Computed values

We ran r²SCAN on Ta2SiH (I4/mcm) and found that its colour CIELAB (L*) is 76, its colour CIELAB (a*) is -1, its colour CIELAB (b*) is 0.00 and its colour CIELAB (C*) is 1.